Calculated properties

* Cu4Al3 (C2/m): PET-OMat-S (machine-learned potential) volume of the unit cell 184.4 Å³, number of atoms in the cell 14
* M-fergusonite lutetium niobate: HSE06 volume of the unit cell (Z = 4) 285.2 Å³
* Nb4C2SnS (P-6m2): PET-OMat-S (machine-learned potential) volume of the unit cell (8 atoms) 120.4 Å³
* CaMoO4 (calcium molybdate) (F-43m): r²SCAN volume of the unit cell 778.3 Å³, number of atoms in the cell 24
* scandium ruthenium rhodium boride (ScRu2RhB2) (Cmmm): PET-OMat-S (machine-learned potential) volume of the unit cell 153.0 Å³, number of atoms in the cell 12
* hafnium niobium carbide (HfNbC2) (P-6m2): PBE volume of the unit cell (Z = 1) 55.87 Å³
* RbBrF (I4/mmm): SevenNet-0 (machine-learned potential) volume of the unit cell 344.1 Å³, number of formula units Z 4
* lithium thallium magnesium chloride (LiTl2MgCl5) (Cmc21): r2SCAN+rVV10 volume of the unit cell (36 atoms) 906.5 Å³